Computed values

formula & symmetry & method & result \\
\hline
ErAl2 & Fd-3m & PBEsol & unit cell volume 473.1 Å³; number of atoms in the cell 24 \\
PrNi$_{4}$Cd intermetallic & F$\bar{4}$3m, cubic & r2SCAN & unit cell volume (24 atoms) 356.6 Å³; volume per atom 14.86 Å³ \\
Sc4Ni3PdSb4 & P-43m & PET-OMAD-S (machine-learned potential) & conventional cell volume 227.6 Å³; number of formula units Z 1; volume per atom 18.97 Å³ \\
lanthanum aluminum selenide La$_{2}$AlSe$_{5}$ & Pmc2$_{1}$, orthorhombic & r²SCAN+rVV10 & unit-cell volume 415.8 Å³; number of atoms in the cell 16 \\
Ba2CmO4 & Pbam & r2SCAN & cell volume V (14 atoms) 256.8 Å³ \\
vacancy-ordered double perovskite Cs$_{2}$HfCl$_{6}$ & - & HSE06 & volume of the conventional unit cell 1216 Å³; number of atoms in the cell 36; volume per atom 33.78 Å³ \\
calcium chromium tungsten oxide Ca$_{2}$CrWO$_{6}$ & P$\bar{1}$, triclinic & r²SCAN+U & volume of the unit cell (20 atoms) 228.8 Å³ \\
Cu6Sn2BiSb & P-6m2 & LDA & volume of the conventional unit cell 171.9 Å³; number of atoms in the cell 10; volume per atom 17.19 Å³ \\
HfNiSi2 & Pmma & PBE & volume of the conventional unit cell 121.9 Å³; number of atoms in the cell 8 \\
Ni4RhZn5 & P4/mmm & r2SCAN & unit cell volume (10 atoms) 119.2 Å³; volume per atom 11.92 Å³ \\
MgBeSn2As4 & I-4 & PET-OMAD-S (machine-learned potential) & unit cell volume 393.2 Å³; number of formula units Z 2 \\
Ca1 Co1 Ge1 Si2 & I4mm, tetragonal & HSE06 & cell volume (Z = 2) 161.2 Å³ \\
C7 Pb1 Si6 & R3m, rhombohedral & SevenNet-0 (machine-learned potential) & unit-cell volume (hexagonal axes, Z = 3) 482.6 Å³ \\
gamma''-NbNi3 & I4/mmm & PET-OMAD-S (machine-learned potential) & unit cell volume (Z = 2) 95.28 Å³; volume per atom 11.91 Å³ \\
yttrium scandium nitride YSc$_{4}$N$_{5}$ & C2/m, monoclinic & PET-OMat-S (machine-learned potential) & unit cell volume (20 atoms) 243.8 Å³ \\
scandium indium aluminum oxide ScIn$_{2}$AlO$_{6}$ & C2/m, monoclinic & r2SCAN & unit cell volume 221.5 Å³; number of formula units Z 2 \\